CdSb4Sn2Zn (space group P21, monoclinic) by r2SCAN+rVV10 -> magnetization M 0.00 μ_B/atom
MnTe3TiTl (space group P21/m, monoclinic) by r2SCAN+rVV10 -> magnetization M 0.00 μ_B/atom
NbNiO3 (space group R-3c, rhombohedral) by hybrid DFT (HSE06) -> magnetization M 0.20 μ_B/atom
AlNbRh2 (space group I4/mmm, tetragonal) by revTPSS -> magnetization M 0.00 μ_B/atom
BaCa4Pt2In (space group C2/m) by DFT (r2SCAN) -> magnetization M 0.00 μ_B/atom
ZnBeS2 (space group I-42d) by DFT (r2SCAN) -> magnetization M 0.00 μ_B/atom
Nd2Pd3Sb4 (space group Cmce, orthorhombic) by r2SCAN+rVV10 (remark: 4f moments left out) -> magnetization M 0.00 μ_B/atom
Yb4O4Se3 (space group C2/m) by DFT (r2SCAN) -> magnetization M 0.31 μ_B/atom